First-principles data

When ZnPt<sub>3</sub>Sr<sub>2</sub> (P6<sub>3</sub>/mmc, No. 194) is calculated with r²SCAN (remark: metallic, and in good metals electrons carry most of the heat), the K/μ is 2.61, the compressional wave velocity is 3.72 km s⁻¹, the shear wave velocity is 1.87 km s⁻¹, the Debye velocity is 2.10 km s⁻¹, the characteristic Debye temperature Θ is 231 K and the glass limit of κ<sub>lat</sub> is 0.56 W/m-K. When CdAu5Ag2 (Immm) is calculated with r²SCAN, the density is 15.41 g/cm3, the mean NN distance is 2.905 Å, the a-axis length is 5.809 Å, the length of lattice vector b is 5.857 Å, the cell length c is 8.317 Å and the Au–neighbour distance averaged over the 12 closest atoms is 2.925 Å. When AmRaO<sub>3</sub> (R-3c, No. 167) is calculated with r²SCAN, the volume is 17.3 A^3/atom. When LaAu2ZnGa2 (P-3m1) is calculated with r²SCAN, the unscreened free-carrier plasma energy ħω_p is 5.04 eV, the minimum unscreened plasma energy over polarizations is 3.94 eV, the lowest-energy plasmon is 12.71 eV, the −Re(ε)/Im(ε) at a wavelength of 633 nm is 0.08, the solar absorptance at zero transmittance is 39 % and the luminous transmittance of a 10 nm thick film is 28 %.